Calculated properties

When Ag3ClF2 in I4/mmm, tetragonal is calculated with PBE, the cell volume V (12 atoms) is 216.5 Å³.
We ran EAM (force field) on NiFe7 in R-3m, rhombohedral and found that its cell volume V (hexagonal axes, 24 atoms) is 281.3 Å³ and its volume per atom is 11.72 Å³.
We ran r2SCAN on Mg2ScY in P4/mmm, tetragonal and found that its cell volume V is 102.1 Å³, its number of formula units Z is 1 and its volume per atom is 25.52 Å³.
When CuLa3O2S3 in Pnma, orthorhombic is calculated with r²SCAN0, the cell volume V is 693.7 Å³ and the number of atoms in the cell is 36.
When ordered Cd0.5Hg0.5Te in Cm, monoclinic is calculated with PBEsol, the cell volume V (24 atoms) is 824.4 Å³.
We ran PBEsol on AuInS3 in Cc, monoclinic and found that its cell volume V is 462.4 Å³ and its number of formula units Z is 4.
We ran PBEsol on YNi4Sn in Cmmm and found that its cell volume V (Z = 2) is 177.0 Å³ and its volume per atom is 14.75 Å³.
We ran PBEsol on SnSiO4 in P-6m2 and found that its cell volume V (12 atoms) is 269.0 Å³.
We ran LDA on HgCu2SiTe4 in Pmn21, orthorhombic and found that its cell volume V (Z = 2) is 432.6 Å³.
When sodium lanthanum double sulfate in P-1, triclinic is calculated with HSE06, the cell volume V is 305.5 Å³ and the number of formula units Z is 2.
We ran HSEsol on W2VNb in Cmmm, orthorhombic and found that its cell volume V is 121.8 Å³, its number of formula units Z is 2 and its volume per atom is 15.22 Å³.
We ran PBEsol+U on Ba3GeS4O in R3m, rhombohedral and found that its cell volume V (hexagonal axes) is 747.9 Å³ and its number of formula units Z is 3.
We ran EAM (force field) on AlCuPt2 in P4/mmm, tetragonal (remark: doubtful: it relaxed to a cell whose proportions differ from the given one's by over 8%) and found that its cell volume V (Z = 1) is 55.98 Å³.
When Cd2BeMgTe4 in Cm, monoclinic is calculated with HSE06, the cell volume V (16 atoms) is 501.8 Å³.
We ran MACE-MPA-0 (machine-learned potential) on TiGa2SrO6 in P4/mmm, tetragonal and found that its cell volume V (10 atoms) is 112.2 Å³.
When ordered Mg0.5Zn0.5IrGa in P-3m1, trigonal is calculated with HSE06, the cell volume V is 86.78 Å³ and the number of atoms in the cell is 6.
When VCr2O5 in C2/c, monoclinic is calculated with r²SCAN+U, the cell volume V is 320.6 Å³ and the number of atoms in the cell is 32.
We ran MACE-MPA-0 (machine-learned potential) on NiAs-type magnesium selenide in P63/mmc, hexagonal and found that its cell volume V (4 atoms) is 84.25 Å³ and its volume per atom is 21.06 Å³.
We ran PBEsol on GdLaO3 in P3m1 and found that its cell volume V is 74.58 Å³, its number of formula units Z is 1 and its volume per atom is 14.92 Å³.
When Au5MoP4 in P-1, triclinic is calculated with r²SCAN+rVV10, the cell volume V is 347.6 Å³, the number of formula units Z is 2 and the volume per atom is 17.38 Å³.
When GaInSe2 in P4/mmm, tetragonal is calculated with GAM, the cell volume V is 105.0 Å³ and the number of formula units Z is 1.
When Zr2Nb in I4/mmm is calculated with PBEsol, the cell volume V is 122.2 Å³, the number of formula units Z is 2 and the volume per atom is 20.36 Å³.
When PtCd7Hg8Te8Se8 in P1, triclinic is calculated with r²SCAN+rVV10, the cell volume V (Z = 1) is 990.4 Å³ and the volume per atom is 30.95 Å³.
We ran PET-MAD-S 1.6 (machine-learned potential) on Nb2PtGa3 in P63/mmc and found that its cell volume V (Z = 2) is 187.1 Å³.
We ran r2SCAN on YSbO4 in C2/c, monoclinic and found that its cell volume V (Z = 4) is 297.6 Å³ and its volume per atom is 12.40 Å³.
When ZrPtSi2 in Cmcm is calculated with r2SCAN, the cell volume V is 262.8 Å³, the number of atoms in the cell is 16 and the volume per atom is 16.43 Å³.
When AgPd6Ca in P4/mmm, tetragonal is calculated with BEEF-vdW, the cell volume V (8 atoms) is 138.0 Å³.
When spinel Sn3N4 in Fd-3m is calculated with r2SCAN, the cell volume V (Z = 8) is 740.3 Å³.
We ran r2SCAN on ZnFe8Hf3 in R3m, rhombohedral and found that its cell volume V (hexagonal axes, 36 atoms) is 504.0 Å³ and its volume per atom is 14.00 Å³.
When Zr3Ru4Ge in Im-3m, cubic is calculated with HSE06, the cell volume V is 256.4 Å³ and the number of atoms in the cell is 16.
When ordered CuIn0.875Ga0.125SeS in C2, monoclinic is calculated with r²SCANh, the cell volume V (64 atoms) is 1437 Å³.
When 1T-Lu2CCl2 in P-3m1 is calculated with r²SCAN+rVV10, the cell volume V (5 atoms) is 100.4 Å³.